DFT results

TlInZnSiTe4 (I222) (+1% uniaxial strain along [100]) was studied in HSE06, where its d_max from Zn to its first coordination shell equals 2.700 Å and its mean transverse normal strain equals -0.249 %.